When BiAlO3 (P21/c) is calculated with r2SCAN, the modulus of the aluminum nuclear quadrupole coupling e²Qq/h is 8.17 MHz and the highest Al NQR frequency is 2.40 MHz.
When ScZr2Al2 (P4/mbm, tetragonal) is calculated with r2SCAN, the interband part of Im ε(ω) at a photon energy of 0.5 eV is 44, the interband part of Im ε(ω) at a photon energy of 0.75 eV is 32, the interband part of Im ε(ω) at a photon energy of 1 eV is 27, the interband part of Im ε(ω) at a photon energy of 1.25 eV is 25, the interband part of Im ε(ω) at a photon energy of 1.5 eV is 16 and the interband part of Im ε(ω) at a photon energy of 2 eV is 12.
We ran r²SCAN+rVV10 on Yb(OH)2Cl (P2_1/m, monoclinic) and found that its hole effective mass at 9° from the a axis is 1.0 m_0, its hole effective mass mh* at 9° from the (001) normal is 4.4 m_0 and its b-axis hole effective mass is 4.9 m_0.
When Ir3Si2 (P-3m1, trigonal) is calculated with r2SCAN, the formation energy is -0.7 eV atom⁻¹.